DFT results

When CsCl-type IrGa (space group Pm3̄m, #221) is calculated with PBEsol, the average linear CTE at room temperature is 9.623 ppm/K, the Gruneisen gamma at room temperature is 2.477, the C_P(T = 300 K) is 48.48 J/(mol K) and the S(298.15 K) is 69.86 J/(mol K).
When rock salt ScN is calculated with LDA, the average linear CTE at room temperature is 7.124 ppm/K, the Gruneisen gamma at room temperature is 1.733, the C_P(T = 300 K) is 37.50 J/(mol K) and the S(298.15 K) is 28.48 J/(mol K). Experimentally, it has a linear thermal expansion coefficient of 8.1 10⁻⁶/K (Debye-Scherrer X-ray diffraction), a heat capacity of 37.1 J/(mol K) (298.15 K) and a standard entropy of 29.7 J/(mol K) (298.15 K).
When HfNbB₄ (space group Pmmm, #47) is calculated with PET-OMAD-S (machine-learned potential), the average linear CTE at room temperature is 6.620 ppm/K, the Gruneisen gamma at room temperature is 1.673, the C_P(T = 300 K) is 100.08 J/(mol K) and the S(298.15 K) is 84.54 J/(mol K).
We ran PBEsol on zinc blende GaSb (space group F4̄3m, #216) (pressurized to 4 GPa) and found that its average linear CTE at room temperature is 3.314 ppm/K, its Gruneisen gamma at room temperature is 0.479, its C_P(T = 300 K) is 47.24 J/(mol K) and its S(298.15 K) is 75.56 J/(mol K). Experiment gives GaSb (F-43m) at ambient pressure a Grüneisen parameter of 0.75 (high-temperature value, thermal expansion), a heat capacity of 11.6 cal/(mol K) (298 K, calorimetry) and a standard entropy of 18.18 cal/(mol K) (298.15 K). Experiment gives GaSb (cubic, F-43m) at ambient pressure a linear thermal expansion coefficient of 6.1 10⁻⁶/K (single crystal, 300 K).
We ran PET-OMAD-S (machine-learned potential) on rock salt LiBr (space group Fm3̄m, #225) and found that its average linear CTE at room temperature is 38.66 ppm/K, its Gruneisen gamma at room temperature is 1.747, its C_P(T = 300 K) is 49.98 J/(mol K) and its S(298.15 K) is 72.44 J/(mol K). When it is measured, the linear thermal expansion coefficient is 50 10⁻⁶/K (NaCl type), the Grüneisen parameter is 1.88 (NaCl structure, 298 K, thermodynamic), the heat capacity is 49.059 J/(mol K) (298.15 K, from polynomial fit to data) and the standard entropy is 74.3 J/(mol K) (298 K).
When YZr₃B₈ (space group P6/mmm, #191) is calculated with PET-OMAD-S (machine-learned potential), the average linear CTE at room temperature is 5.554 ppm/K, the Gruneisen gamma at room temperature is 1.318, the C_P(T = 300 K) is 202.7 J/(mol K) and the S(298.15 K) is 157.1 J/(mol K).
We ran PBEsol on SiGe₇ (space group P4̄3m, #215) and found that its average linear CTE at room temperature is 5.720 ppm/K, its Gruneisen gamma at room temperature is 0.725, its C_P(T = 300 K) is 182.56 J/(mol K) and its S(298.15 K) is 244.32 J/(mol K).
We ran PBEsol on ZnCdSe₂ (space group P4̄m2, #115) and found that its average linear CTE at room temperature is 5.753 ppm/K, its Gruneisen gamma at room temperature is 0.639, its C_P(T = 300 K) is 95.80 J/(mol K) and its S(298.15 K) is 158.76 J/(mol K).
When ZrNb₂B₆ (space group R3̄m, #166) is calculated with PET-OMAD-S (machine-learned potential), the average linear CTE at room temperature is 6.529 ppm/K, the Gruneisen gamma at room temperature is 1.691, the C_P(T = 300 K) is 149.04 J/(mol K) and the S(298.15 K) is 116.55 J/(mol K).
We ran PBEsol on hexagonal TaB₂ and found that its average linear CTE at room temperature is 6.081 ppm/K, its Gruneisen gamma at room temperature is 1.908, its C_P(T = 300 K) is 50.34 J/(mol K) and its S(298.15 K) is 47.58 J/(mol K). When TaB2 (P6/mmm) is measured, the linear thermal expansion coefficient is 8.2 10⁻⁶/K (300 to 1300 K), the heat capacity is 48.12 J/(mol K) (298.15 K) and the standard entropy is 44.4 J/(mol K) (298 K).
When rock salt HfC (space group Fm3̄m, #225) is calculated with PBEsol, the average linear CTE at room temperature is 5.270 ppm/K, the Gruneisen gamma at room temperature is 1.577, the C_P(T = 300 K) is 37.92 J/(mol K) and the S(298.15 K) is 39.16 J/(mol K). Experiment gives HfC (Fm-3m) a linear thermal expansion coefficient of 6.6 10⁻⁶/K (B1 (NaCl), MC_x), a heat capacity of 37.4 J/(mol K) (B1) and a standard entropy of 39.5 J/(mol K) (cubic, 298 K).
When BaMg₂As₂ (space group C2/m, #12) is calculated with PBEsol, the average linear CTE at room temperature is 12.63 ppm/K, the Gruneisen gamma at room temperature is 1.257, the C_P(T = 300 K) is 119.20 J/(mol K) and the S(298.15 K) is 172.60 J/(mol K).